Simulation summary

[r2SCAN+SOC] Sr2Au2Sb (P4/mbm): DOS near EF (about ±0.4 eV) = 0.411 states/eV per atom
[DFT-LDA] Fe6BSiGe (P-6, #174): DOS near EF (about ±0.4 eV) = 0.829 states/eV per atom, spin polarization near the Fermi level = -41.87 %, max. atomic spin moment ms = 2.126 μ_B
[r2SCAN meta-GGA] cubic niobium-three-tin, Sb at the Sn position (Sb(Sn)), 1/8 substitution: DOS near EF (about ±0.4 eV) = 1.065 states/eV per atom
[vdW-DF-cx] SrCaPdNiAs4 (P1, #1), +1% strain applied along the [100] axis: DOS near EF (about ±0.4 eV) = 0.385 states/eV per atom